First-principles data

Crystal & Symmetry & Case & Theory & Remark & Result & measured \\
\hline
TiTaRhAl & P4mm & - & r2SCAN meta-GGA & - & lowest zone-center optical phonon frequency (negative if imaginary) 112.7 cm-1 & - \\
LaCrO₃ & Pnma & double counting: following, kelvin: 600 & PBEsol+DMFT at 600 K & - & magnetic-ion PDOS normalized to the total DOS at the poorer DMFT gap edge (0 when the gap is absent or determined by a wide band) 76 % & - \\
GeO₂ & P3̄1m & - & HSE06 hybrid DFT & - & theoretical bandgap 3.21 eV & GeO2 (rutile, P42/mnm): band gap = 4.68 eV \\
InBPSb & R3m & +1.5% biaxial strain in the (0001) plane & DFT (PBEsol) & - & incompressibility 70 GPa & - \\
Tl2HgSe4 & Pmn21 & - & r²SCAN+rVV10 & - & modulus of elasticity in shear 13 GPa; modulus of elasticity 35 GPa & - \\
Li₂PdAg₂ & P4/mmm & - & r2SCAN meta-GGA & - & volume 14.8 Å³ per atom & - \\
KLiBeF₄ & P6₃ & - & r²SCAN+rVV10 & - & volume 13.1 Å³ per atom & - \\
Pb₂Pt₃O₈ & R3̄m & - & r2SCAN meta-GGA & - & density 9.73 g/cm³; cohesive energy Ec 4.32 eV atom⁻¹ & - \\
CuZnPS4 & I-4 & - & HSE06 hybrid DFT & - & heat of formation -0.49 eV atom⁻¹ & - \\
NaLuBiI & P4/mmm & - & r²SCAN+rVV10 & doubtful: it includes the strain energy of another functional's geometry & heat of formation -1.12 eV atom⁻¹ & - \\
TlCuHfSe₃ & Cmcm & - & HSE06 hybrid DFT & - & magnetization M 0.00 μB per atom & - \\
rock-salt TiN & Fm-3m & +1.6% uniaxial strain along [111] & DFT (PBEsol) & - & ρ(300 K) 14.8 μΩ cm & unstrained TiN (rock-salt, Fm-3m): resistivity = 25 μΩ cm \\
Li2MoO4 & Fd-3m & - & PET-OMAD-S (machine-learned potential) & without LO-TO splitting & highest-frequency Γ mode without LO–TO splitting 897 cm-1 & - \\
Mg₂GeO₄ & Fd3̄m & - & r2SCAN meta-GGA & - & density 4.39 g/cm³; cohesive energy Ec 5.23 eV atom⁻¹ & density = 4.38 g/cm³ (spinel) \\
Mn2NiSi6 & Cmmm & no spin & r2SCAN meta-GGA & - & heat of formation -0.21 eV atom⁻¹ & - \\
BiCl₃ & P2₁/m & - & HSE06 hybrid DFT & - & theoretical smallest valence-to-conduction band separation at the same k-point 4.08 eV & - \\